Simulation summary

| Crystal | Symmetry | System | Method | Result |
|---|---|---|---|---|
| Cr4IrRh3 | I4/mmm | - | DFT (r2SCAN) | mass density 11.61 g cm⁻³; average nearest-neighbor distance ⟨dNN⟩ 2.610 Å; lattice parameter along the a axis 5.264 Å; lattice parameter c 7.318 Å; mean interatomic distance between rhodium and its 12 nearest neighbouring atoms 2.617 Å; mean interatomic distance between iridium and its 12 nearest neighbouring atoms 2.617 Å |
| YAlTe2 | Pm | at 300 K | r2SCAN+rVV10 | a-axis phonon thermal conductivity κph 4.5 W m⁻¹ K⁻¹; lattice thermal conductivity along the b axis 4.5 W m⁻¹ K⁻¹; lattice thermal conductivity along [001] 3.1 W m⁻¹ K⁻¹ |